Simulation summary

CsKSnI4 (space group I4mm) by r2SCAN+rVV10 => avg. Bader vol. (Cs) 43.0 Å3, avg. Bader vol. (K) 26.7 Å3, avg. Bader vol. (Sn) 23.3 Å3, avg. Bader vol. (I) 56.8 Å3
monoclinic Gd2MoO6 by HSE06, on the structure from r2SCAN => clamped-ion dielectric permittivity ε(∞) 4.21
WMoS4 (space group P-6m2), native Mo interstitial (Mo_i), at the allowed chemical potentials that minimize its formation energy by r2SCAN+rVV10 with HSE06 band edges (remark: further charges may be stable) => midgap formation energy 4.18 eV
AlPS3Se (space group P1) by MS-PBEl => average electron effective mass 1.00 m_e
K3Bi2ScTe6 (space group C2/m) by r2SCAN+rVV10 => formation energy relative to the convex hull 3 meV per atom, cohesive energy per atom 3.24 eV/atom, crystallographic density Dx 5.33 g/cm^3, DFT+SOC formation energy -0.931 eV/atom
chalcopyrite copper indium telluride, In-on-Te antisite (In_Te) by r2SCAN+rVV10 with HSE06 band edges (remark: further charges may be stable) => number of unpaired electrons in the 0 charge state 1, number of unpaired electrons in the -1 charge state 0.00
GeRu2O7 (space group Pnma) by r2SCAN+rVV10 => crystallographic density Dx 5.83 g/cm^3, decomposition energy (negative if stable) 86 meV per atom, cohesive energy per atom 4.98 eV/atom
Ti3W (space group Cmcm) by PBEsol+SOC => λep 1.50, share of the total EPC constant due to the three lowest-frequency phonon branches 26 %, Tc 17 K, Tc (anisotropic) 17 K, critical temperature Tc estimated with McMillan's equation 16 K, Allen-Dynes superconducting critical temperature 18 K
CrAsS (space group P2_13) by r2SCAN => depth of the opposite-spin VBM below the overall VBM 0.01 eV, energy separation between the spin-up and spin-down conduction band minima 0.24 eV
SrVHO2 (space group P4/mmm) by r2SCAN => vibrational contribution to the free energy at 50 K 85 meV per atom, vibrational contribution to the free energy at 100 K 83 meV per atom, vibrational contribution to the free energy at 200 K 75 meV per atom, vibrational contribution to the free energy at 298 K 60 meV per atom, vibrational contribution to the free energy at 600 K -20 meV per atom, vibrational contribution to the free energy at 1000 K -179 meV per atom
Ta2VB4 (space group Immm) by r2SCAN => crystallographic density Dx 11.03 g/cm^3, decomposition energy (negative if stable) 47 meV per atom, cohesive energy per atom 7.24 eV/atom, density of states at the Fermi level 0.36 per eV per atom
CdSnPSb (space group I2_12_12_1) by r2SCAN => formation enthalpy -0.08 eV/atom
Cs4Sb2O5 (space group Cm) by r2SCAN+SOC => magnitude of the valence-band spin splitting 0.00 meV, conduction-band spin splitting 16 meV, spin-splitting strength α in the conduction band 0.17 eV Å
SrZrO3(100) [Pm-3m] covered by CdS(10-10) [P6_3mc] by r2SCAN+rVV10 with HSE06 band edges => VBM of the film relative to the substrate 0.77 eV, CBM of the film relative to the substrate -1.89 eV
PbNi3(P2O7)2 (space group P2_1/c) by r2SCAN+U => formation enthalpy -2.15 eV/atom
K3Co2F7 (space group C2) by r2SCAN+U => electric field gradient Vzz at Co 9.79 ×10²¹ V/m², asymmetry parameter η of the Co EFG tensor 0.23, unsigned quadrupole coupling constant (QCC) of Co 99.4 MHz, max. NQR freq. (Co) 21.2 MHz